PBEsol predicts that Ca2PdPtN2 [Pmmm] (remark: without LO-TO splitting) has a highest phonon wavenumber at q = 0 (without LO–TO splitting) of 926 cm-1.
r2SCAN+rVV10 gives BaBS3 [P2_1/c] a volume of 26.8 A^3/atom.
r2SCAN predicts that Fe2Ni3Al [Cmmm] has a plasma frequency ωp of 5.25 eV, an rms electron group velocity at EF of 4.80 ×10⁵ m/s, a resistivity–mean free path product (ρλ) of 10.7 ×10⁻¹⁶ Ω m², a minimum plasma frequency of 5.10 eV, a largest intraband plasma frequency of 5.35 eV and a resistivity–mean free path product along the best axis of 9.84 ×10⁻¹⁶ Ω m².
r2SCAN predicts that Y4Au2O [P2_1/m] has a principal EFG component Vzz at the O site of 0.57 ×10²¹ V/m², an O NQCC (absolute value) of 0.354 MHz and a highest nuclear quadrupole resonance frequency of oxygen of 0.104 MHz.
r2SCAN+rVV10 gives Cu2GaSe3 [Cc] a K0 of 75 GPa.
r2SCAN gives BaLu2Te4 [Pnma] an ion-clamped dielectric constant of 7.55, a frequency of the lowest Γ-point optical mode of 31 cm-1, a highest optical phonon frequency for q → 0 including the nonanalytic term of 168 cm-1, an ω_min of the polar optical modes of 83 cm-1 and a static birefringence of 0.245.
r2SCAN+U+rVV10 gives MnSnGeCl6 [P-31c] an energy separation to the next valence band of the same spin of 0.53 eV.
r2SCAN+rVV10 gives FrK2Cu3As2 [R-3m] an As NQCC (absolute value) of 7.46 MHz and a highest nuclear quadrupole resonance frequency of arsenic of 3.73 MHz.
r2SCAN predicts that MoO [P-1] has a density of 7.67 g/cc, an energy relative to competing phases of 92 meV per atom, a cohesion energy of 5.73 eV/atom and a density of states at the Fermi level of 0.32 per eV per atom.
r2SCAN with HSE06 band edges predicts that a P vacancy in MgHgSi2P4 [I-4] (at the defect's most favorable μ limit) (remark: further charges may be stable) has a formation energy in the -3 charge state with the Fermi level at the valence band maximum of 8.18 eV.
r2SCAN predicts that LiMgPdGa [F-43m] has a density of 5.73 g/cc, an energy relative to competing phases of -7 meV per atom, a cohesion energy of 3.12 eV/atom and a density of states at the Fermi level of 0.31 per eV per atom.
r2SCAN+rVV10 gives C5H6AgN3O3 [P1] a mdh* of 7.7 mₑ, a hole effective density of states (Nv) at 300 K of 5.3e+20 per cm³ and an energy separation between the two highest valence bands of 0.02 eV.
LDA gives Ba4Ga6O12S [I-43m] (remark: doubtful) a directionally averaged hole effective mass (harmonic mean) of 8.388 mₑ.
PBE0 gives Ga on Si's site next to Mg on Si's site in α-quartz SiO2 [P3221] a (0/-) thermodynamic transition level above the valence band edge of 3.02 eV and a (-/2-) thermodynamic transition level above the valence band edge of 3.85 eV.
r2SCAN predicts that Sc2MoRh5B2 [P4/mbm] has a Sc 3d electron count per atom (filled states) of 1.7, a mean energy of the filled scandium 3d states measured from the Fermi level of -3.05 eV, a Mo 4d electron count per atom (filled states) of 5.1, a mean energy of the filled molybdenum 4d states measured from the Fermi level of -2.86 eV, a Rh 4d electron count per atom (filled states) of 8.2 and a mean energy of the filled rhodium 4d states measured from the Fermi level of -3.59 eV.
r2SCAN+rVV10 predicts that AuSn3As [C2/m] has a volume-specific absorption cross-section σ_abs/V of a small sphere in H₂O (400–700 nm) of 14 μm²/μm³ and a volume-specific absorption cross-section σ_abs/V of a small sphere in H₂O (700–1350 nm) of 5.2 μm²/μm³.
r2SCAN gives KFeSe2 [C2/c] a Neel temperature of 354 K, a magnetic transition temperature from mean-field theory (MFT) of 1790 K, a TCW of -2040 K, a magnon energy bandwidth of 216 meV, a maximum spin wave speed c_max of 93 km/s and a min. magnon speed of 8.8 km/s. In experiments on it, the Néel temperature is 310 K (single crystal).
HSE06 gives Cs2AgP2O7 [Cc] a maximum absolute site-projected moment within Ag spheres of 0.52 μ_B.
r2SCAN+rVV10 predicts that the CaIn2SnN4 (230) surface [Pmn2_1] has a surface energy σ of 1.50 J/m^2.
r2SCAN gives Hg3AsS4Br [P6_3mc] a conduction-band density-of-states effective mass of 0.68 mₑ, an effective density of states in the conduction band at 300 K of 1.4e+19 per cm³, an E_CB2 − E_CB1 of 0.45 eV, a hole effective mass mp* of 1.9 mₑ, a mdh* of 7.0 mₑ and a hole effective density of states (Nv) at 300 K of 4.6e+20 per cm³.
r2SCAN predicts that Cu3TaTe2S2 [Cmm2] (remark: signs depend on the cell's orientation) has a d31 (SHG) of 23.3 pm/V, a d33 (SHG) of -20.5 pm/V and a d32 (SHG) of -4.43 pm/V.
r2SCAN+rVV10 predicts that La6AsSe3S2 [C2/m] has a C44 of 81.4 GPa, a C55 of 33.8 GPa, a C66 of 27.2 GPa, a C15 of 25.0 GPa, a C25 of -13.3 GPa and a C35 of -11.3 GPa.
r2SCAN with HSE06 band edges gives Li on Ca's site in Ca2Mg2GeSi [P4mm] (site 1b at 0.5 0.5 0.31, in the growth that favours it most) an E_form (EF at midgap) of 0.25 eV.
DD-RSH-CAM predicts that S vacancy in Cu2In2Te3S [C2] has a (0/-) thermodynamic transition level above the valence band edge of 1.09 eV and a (0/-) thermodynamic transition level below the conduction band edge of 0.16 eV.
HSE06 predicts that BiFeO3 [R-3c] has a maximum absolute site-projected moment within Fe spheres of 3.99 μ_B. Experiment gives BiFeO3 (perovskite, R3c) an ordered moment of 3.7 μB (for Fe, neutron diffraction).
r2SCAN+U gives NASICON-type MnTi4(PO4)6 an effective mass of electrons of 36.00 mₑ.
r2SCAN+rVV10 gives Rb5PSe4F2 [Amm2] an energy above the convex hull of 84 meV per atom, a cohesion energy of 3.28 eV/atom and a density of 3.43 g/cc.
HSE06 + SOC predicts that holes in half-Heusler TaRhSn has a thermoelectric power at 600 K and a carrier density of 1e+18 cm⁻³ of 762 uV/K, a thermoelectric power at 600 K and a carrier density of 1e+19 cm⁻³ of 565 uV/K, a thermoelectric power at 600 K and a carrier density of 1e+20 cm⁻³ of 374 uV/K and a thermoelectric power at 600 K and a carrier density of 1e+21 cm⁻³ of 211 uV/K.
r2SCAN predicts that La2Mn3CuGe4 [P-4m2] has a modulus of rigidity (G) of 55.4 GPa, a Young's modulus of 136 GPa, a Poisson's ratio (μ) of 0.23, a density of 6.84 g/cc, a hydrostatic bulk modulus of 83.7 GPa and a universal anisotropy index A^U of 0.16.
r2SCAN predicts that MgIr2B2 [I4/mmm] has an ε2^inter(3 eV) of 20 and an ε2^inter(5 eV) of 9.1.
HSE06 predicts that NiPtS2 [Pmna] has a calculated bandgap of 1.71 eV.
r2SCAN+rVV10 gives K3P [P6_3/mmc] a heat of formation of -0.36 eV/atom.